Computed values

r2SCAN meta-GGA run on B1 HfC finished: phonon contribution to the entropy (T = 50 K) = 2.2 J/(mol K), phonon contribution to the entropy (T = 100 K) = 10.2 J/(mol K), phonon contribution to the entropy (T = 200 K) = 26.4 J/(mol K), phonon contribution to the entropy (T = 298 K) = 39.8 J/(mol K), phonon contribution to the entropy (T = 600 K) = 69.4 J/(mol K), phonon contribution to the entropy (T = 1000 K) = 93.8 J/(mol K); vs expt.: standard entropy = 41.21 J/(mol K) (298 K)
r2SCAN meta-GGA run on zirconium boride ZrB₁₂ (space group #225) finished: phonon contribution to the entropy (T = 50 K) = 4 J/(mol K), phonon contribution to the entropy (T = 100 K) = 18 J/(mol K), phonon contribution to the entropy (T = 200 K) = 64 J/(mol K), phonon contribution to the entropy (T = 298 K) = 116 J/(mol K), phonon contribution to the entropy (T = 600 K) = 268 J/(mol K), phonon contribution to the entropy (T = 1000 K) = 412 J/(mol K)
r²SCAN+U run on VP₂O₇ (space group #43) finished: phonon contribution to the entropy (T = 50 K) = 12 J/(mol K), phonon contribution to the entropy (T = 100 K) = 40 J/(mol K), phonon contribution to the entropy (T = 200 K) = 101 J/(mol K), phonon contribution to the entropy (T = 298 K) = 156 J/(mol K), phonon contribution to the entropy (T = 600 K) = 285 J/(mol K), phonon contribution to the entropy (T = 1000 K) = 399 J/(mol K)
r²SCAN+rVV10 run on Th3P4-type Nd₃Te₄ finished: phonon contribution to the entropy (T = 50 K) = 63.7 J/(mol K), phonon contribution to the entropy (T = 100 K) = 152.6 J/(mol K), phonon contribution to the entropy (T = 200 K) = 263.9 J/(mol K), phonon contribution to the entropy (T = 298 K) = 331.8 J/(mol K), phonon contribution to the entropy (T = 600 K) = 452.9 J/(mol K), phonon contribution to the entropy (T = 1000 K) = 541.8 J/(mol K)
r2SCAN meta-GGA run on Re₂Ba₆ON₆ (space group #148) finished: phonon contribution to the entropy (T = 50 K) = 76 J/(mol K), phonon contribution to the entropy (T = 100 K) = 206 J/(mol K), phonon contribution to the entropy (T = 200 K) = 392 J/(mol K), phonon contribution to the entropy (T = 298 K) = 518 J/(mol K), phonon contribution to the entropy (T = 600 K) = 758 J/(mol K), phonon contribution to the entropy (T = 1000 K) = 944 J/(mol K)
r²SCAN+U run on strontium iron iridium oxide Sr₆FeIr₂O₁₂ (space group #12) finished: phonon contribution to the entropy (T = 50 K) = 38 J/(mol K), phonon contribution to the entropy (T = 100 K) = 145 J/(mol K), phonon contribution to the entropy (T = 200 K) = 355 J/(mol K), phonon contribution to the entropy (T = 298 K) = 517 J/(mol K), phonon contribution to the entropy (T = 600 K) = 846 J/(mol K), phonon contribution to the entropy (T = 1000 K) = 1107 J/(mol K)
r²SCAN+U run on lanthanum zinc iron oxide La₂ZnFeO₆ (space group #148) finished: phonon contribution to the entropy (T = 50 K) = 20 J/(mol K), phonon contribution to the entropy (T = 100 K) = 68 J/(mol K), phonon contribution to the entropy (T = 200 K) = 165 J/(mol K), phonon contribution to the entropy (T = 298 K) = 242 J/(mol K), phonon contribution to the entropy (T = 600 K) = 400 J/(mol K), phonon contribution to the entropy (T = 1000 K) = 524 J/(mol K)
r²SCAN+rVV10 run on BiSbS3 (space group Pnma) finished: phonon contribution to the entropy (T = 50 K) = 30.5 J/(mol K), phonon contribution to the entropy (T = 100 K) = 72.5 J/(mol K), phonon contribution to the entropy (T = 200 K) = 139.0 J/(mol K), phonon contribution to the entropy (T = 298 K) = 184.5 J/(mol K), phonon contribution to the entropy (T = 600 K) = 268.5 J/(mol K), phonon contribution to the entropy (T = 1000 K) = 332.0 J/(mol K)